DFT results

* Ti3P (Cmcm): DFT-r2SCAN density 4.69 g/cm³, cohesive energy 5.26 eV/atom, states at Fermi level 0.772 per eV per atom; vs experiment: Ti3P (P42/n): density 4.64 g/cm³ (X-ray)
* Cs4UO5 (I4, No. 79): DFT-PBEsol formation energy -2.21 eV/atom
* AlB2N2P (P3m1, No. 156), (0001) in-plane biaxial strain of -3%: DFT-r2SCAN lattice constant a 2.898 Å, lattice constant c 7.490 Å, density 3.280 g/cm³, mean distance to the nearest neighbour 1.643 Å, shortest distance from Al to its first shell of neighbours 1.817 Å, longest distance from Al to its first shell of neighbours 1.817 Å
* LiMgPdSi (F-43m, No. 216): linear response in r2SCAN electron-phonon coupling λ 0.44
* Cs2PtSn2 (Cmmm, No. 65): r2SCAN+rVV10 volume 38.8 Å³/atom
* crystal of BP grown at anion share 0.24 and a temperature of 1100 °C, with beryllium doping of 10^18.95 per cm³: HSE (25% exact exchange, 33% in cubic BN) defect energies in mass action log10 of the holes per cm³ 18.67, log10 of the solubility per cm³ 19.08, supersaturation -0.0727 eV
* NH3OF4 (R3m): r2SCAN+rVV10 net magnetic moment 0.00 μB/atom
* WPt3 (I4/mmm, No. 139), -2.25% equibiaxial strain in (001), other strain components zero: PET-OMat-S (machine-learned potential) energy relative to the unstrained cell 33.45 meV/atom, mean in-plane stress, positive in tension -16.28 GPa
* SrCa3O4 (Pm-3m, No. 221): DFT-PBEsol highest zone-centre vibration of the computed cell 398.6 cm⁻¹, energy of mixing from SrO and CaO in the Fm-3m structure 41.81 meV/atom
* half-Heusler TiRhSb (F-43m): DFT-r2SCAN hole mass in the heaviest direction 0.94 mₑ, holes' distance to the next band at their edge 0.00 eV, electrons' least distance to the next band, among the states near their edge 0.15 eV, holes' least distance to the next band, among the states near their edge 0.00 eV
* CoSn-type NiIn: DFT-r2SCAN density 8.46 g/cm³, energy above competing phases -33 meV/atom, cohesive energy 3.75 eV/atom, states at Fermi level 0.42 per eV per atom
* wurtzite aluminum arsenide: DFT-HSE06 calculated band gap 2.40 eV; vs experiment: AlAs (cubic, F-43m): band gap 2.16 eV (indirect)
* Cu2RhPt (P4mm, No. 99): DFT-r2SCAN elastic Debye temperature 338.8 K
* CsTlOF2 (P4/mmm): DFT-r2SCAN density 7.14 g/cm³, cohesive energy 3.42 eV/atom
* Ru: the Ru(0001) surface with 1 F and 2 H added, structure c3e114: PBEsol energy from the start -3.80 eV
* LiSrN (P42/mmc, No. 131): r2SCAN+rVV10 density 3.37 g/cm³, energy above competing phases -17 meV/atom, cohesive energy 3.43 eV/atom
* RbK2Fe2S4 (Cmcm, No. 63): DFT-r2SCAN density 2.83 g/cm³, cohesive energy 3.70 eV/atom
* LaPdPb2 (P4/mmm, No. 123): DFT-PBEsol (remark: doubtful: the cell and its end members may not have kept one structure) energy of mixing from LaPb3 and LaPd3 in the Pm-3m structure 151.7 meV/atom
* K8Te3Se (Pm-3m, No. 221): PBEsol+D3(BJ) bulk modulus 21 GPa
* vacancy-ordered double perovskite thallium zirconium chloride: DFT-r2SCAN density-of-states mass of the electrons 4.875 mₑ, electron mass in the lightest direction 2.318 mₑ, electron mass in the heaviest direction 2.318 mₑ, electrons' distance to the next band at their edge 0.00 eV, density-of-states mass of the holes 8.868 mₑ, hole mass in the lightest direction 1.90 mₑ
* LiGdPb3Bi3 (R-3m, No. 166): DFT-r2SCAN largest atomic moment 7.19 μB, magnetisation 0.00 T, size of the spin polarisation at Fermi level 0.0 %, lead of parallel spins over the best other order -16 meV per magnetic atom
* Y3Pd2Si3 (Cmcm, No. 63): DFT-r2SCAN formation energy -1.01 eV/atom
* CoPt3Al6 (P3m1, No. 156): DFT-PBEsol calculated band gap 0.00 eV
* L10 NiCu (P4/mmm, No. 123): PET-OMAD-S (machine-learned potential) shear modulus (Hill average) 67.35 GPa, Young's modulus (Hill average) 180.7 GPa, elastic constant C11 314.6 GPa, elastic constant C12 92.98 GPa, elastic constant C13 164.0 GPa, elastic constant C33 237.6 GPa; vs experiment: Cu0.5Ni0.5 (alloy, Fm-3m): Young's modulus 200 GPa (film, homogeneous annealed foil, (111) texture, in-plane, microtensile test)
* CsSi2O3N (I212121, No. 24): r2SCAN+rVV10 density 3.85 g/cm³, energy above competing phases -20 meV/atom, cohesive energy 5.87 eV/atom
* Na3As-type sodium phosphide, (0001) in-plane biaxial strain of +1%: DFT-r2SCAN lowest optical phonon at the zone centre (negative if imaginary) 73.08 cm⁻¹
* Zr3CTe (Cmcm, No. 63), wavelength: 633, thickness: 10: PBEsol, for the best-conducting or the mean polarisation energy of the lowest plasmon for the best-conducting or the mean polarisation 17.82 eV
* Cs2NbO3F (Cm): DD-RSH-CAM with spin-orbit coupling calculated band gap 5.35 eV
* Sr2Ga2I (R-3m, No. 166): the learned potential PET-MAD, at its own relaxed structure and not DFT's volume in a learned potential, at its own relaxed structure 30.30 Å³ per atom, formation energy in a learned potential, at its own relaxed structures -1.073 eV per atom, energy above rivals in a learned potential, at its own relaxed structures -73 meV per atom
* Hg3Te2Se (C2): r2SCAN+rVV10 density 8.80 g/cm³, energy above competing phases 13 meV/atom, cohesive energy 1.84 eV/atom
* Ca2ZnWN4 (I-4, No. 82): r2SCAN with independent particles and HSE06's gap, at long wavelengths long-wave birefringence by independent particles 0.006, long-wave refractive index by independent particles 2.32
* TiGa2 (I41/amd, No. 141): DFT-r2SCAN volume 15.4 Å³/atom